When HfRh$_{2}$Al$_{5}$ (space group I4/mmm) is calculated with r2SCAN, the Bader partial charge averaged over Hf sites is 0.82 e, the Bader partial charge averaged over Rh sites is -2.65 e and the Bader partial charge averaged over Al sites is 0.89 e.